DFT results

compound & symmetry & method & remark & result \\
\hline
MgIn2Se4 & Fd-3m & DFT-PBEsol & - & cell volume (Z = 8) 1440 Å³ \\
CsKAu2Se2 & Amm2, #38 & PET-MAD-S 1.6 (machine-learned potential) & - & unit cell volume 407.3 Å³; number of formula units Z 2; volume per atom 33.94 Å³ \\
Ti2VNi3 & R-3m, #166 & DFT-PBEsol & - & conventional cell volume (hexagonal axes) 228.2 Å³; number of formula units Z 3; volume per atom 12.68 Å³ \\
Cu2AgInTiSe4 & P-42m & DFT-HSE06 & - & unit cell volume (Z = 1) 234.2 Å³ \\
La2NiO4 & Cmce & MACE-MPA-0 (machine-learned potential) & doubtful: it relaxed to a cell whose proportions differ from the given one's by over 8% & volume of the unit cell 385.9 Å³; number of formula units Z 4 \\
Ti2B16ON16(BO3)2 & P-3, #147 & DFT-r2SCAN & - & conventional cell volume (Z = 1) 468.3 Å³ \\
BaPd2As2 & I4/mmm, #139 & DFT-r2SCAN & - & cell volume (20 atoms) 424.6 Å³ \\
SrCaHf2O6 & I-42m, #121 & MACE-MPA-0 (machine-learned potential) & - & unit cell volume 270.8 Å³; number of formula units Z 2; volume per atom 13.54 Å³ \\
c-BN & - & DFT-r2SCAN & - & volume of the unit cell (Z = 4) 47.04 Å³; volume per atom 5.880 Å³ \\
GeAsSe & C2/m & r2SCAN+D4 & - & volume of the conventional unit cell 320.0 Å³; number of formula units Z 4 \\
ScCuS2 & P-421m, #113 & DFT-r2SCAN & - & volume of the unit cell (Z = 2) 141.7 Å³ \\
Cu4AsN7 & R3, #146 & DFT-PBEsol & - & cell volume (hexagonal axes) 390.0 Å³; number of atoms in the cell 36 \\
MgLi2 & Fd-3m, #227 & vdW-DF & - & unit-cell volume (Z = 8) 482.4 Å³ \\
LaSr2NbO6 & P4/mmm & DFT-r2SCAN & - & volume of the conventional unit cell (10 atoms) 161.4 Å³; volume per atom 16.14 Å³ \\
Li & Fm-3m, #225 & AM05 & - & unit cell volume 80.56 Å³; number of atoms in the cell 4 \\
MnFe5Ni2 & P4/mmm, #123 & MEAM (force field) & - & cell volume V 187.3 Å³; number of atoms in the cell 16 \\
Cr4GeSe8 & F-43m & DFT-r2SCAN & - & unit cell volume 1155 Å³; number of formula units Z 4; volume per atom 22.21 Å³ \\
Y3Al5N8 & Cmm2, #35 & DFT (LDA) & - & unit cell volume (32 atoms) 336.5 Å³; volume per atom 10.52 Å³ \\
Sr2Sc2InGa & Imma & DFT-r2SCAN & - & unit cell volume 734.4 Å³; number of formula units Z 4; volume per atom 30.60 Å³ \\
W3Zn2CdIn6 & Fmmm & DFT-HSE06 & - & unit cell volume 883.5 Å³; number of formula units Z 4; volume per atom 18.41 Å³ \\
Fe3Ga2 & C2/m, #12 & DFT-r2SCAN & - & volume of the conventional unit cell 126.7 Å³; number of formula units Z 2 \\
Hf3Ni3Sb4 & I-43d & DFT-r2SCAN & - & unit cell volume (40 atoms) 740.0 Å³ \\
WSSe & R3m, #160 & GFN1-xTB (tight binding) & - & unit cell volume (hexagonal axes, Z = 3) 159.2 Å³ \\
ordered Hf0.5Zr0.5S2 & P-4m2, #115 & DFT-PBE & - & cell volume 124.3 Å³; number of atoms in the cell 6; volume per atom 20.72 Å³ \\